Calculated properties

Task: estimate the r²SCAN result for MgRu2Sn (#123).
Answer: interband ε2 (0.5 eV) 48, interband ε2 (0.75 eV) 17, interband ε2 (1 eV) 9.9, interband ε2 (1.25 eV) 6.5, interband ε2 (1.5 eV) 4.9 and interband ε2 (2 eV) 8.1

Task: estimate the r²SCAN result for GdCuSn (#186).
Answer: states at the Fermi level 0.11 per eV per atom

Q: What does r²SCAN give for CaRh3B2 (P6/mmm)?
A: The mean Bader charge (Ca) is 1.37 e, the mean Bader charge (Rh) is -0.42 e and the mean Bader charge (B) is -0.05 e.

Q: What does HSE give for a vacancy of Te next to interstitial H in ZnTe (F-43m) (remark: v_Te–H_i can rearrange into a lower defect; shallow levels aren't counted)?
A: The highest stable charge is 1 e.

Q: What does r²SCAN give for Cu8GaAl2 (#12)?
A: The elastic constant (C11) is 242 GPa, the elastic constant (C12) is 132 GPa, the elastic constant (C13) is 69.3 GPa, the elastic constant (C22) is 183 GPa, the elastic constant (C23) is 128 GPa and the elastic constant (C33) is 248 GPa.

Task: estimate the r2SCAN + spin-orbit coupling result for free holes in SbAsTeSe2 (#160) (remark: The undoped crystal's own electrons and holes change the coefficient by 10 μV/K or more up to 10¹⁹ per cm³ at 600 K and up to 10²⁰ at 900 K, and the second set's often at heavier doping and lower temperature too. Those values hang on the gap, and on giving electrons and holes the same relaxation time. r2SCAN usually makes a gap too narrow. HSE06 gives these bands a gap of 0.32 eV).
Answer: Seebeck coefficient at 600 K (doping 1e+18 per cm³) 75 μV/K, Seebeck coefficient at 600 K (doping 1e+19 per cm³) 344 μV/K, Seebeck coefficient at 600 K (doping 1e+20 per cm³) 228 μV/K and Seebeck coefficient at 600 K (doping 1e+21 per cm³) 80 μV/K

Q: What does r²SCAN give for KBaBiPoO6 (#11)?
A: The plasma frequency is 1.33 eV, the rms Fermi velocity is 3.10 ×10⁵ m/s, the resistivity times mean free path is 101 ×10⁻¹⁶ Ω m², the lowest plasma frequency is 1.28 eV, the highest plasma frequency is 1.40 eV and the resistivity times mean free path along best axis is 86.0 ×10⁻¹⁶ Ω m².

Q: What does HSE give for a (100)-oriented ScGe2 surface (#63) (7.7 Å film) (remark: doubtful: it includes the strain energy of another functional's geometry)?
A: The surface energy is 1.4 J/m2.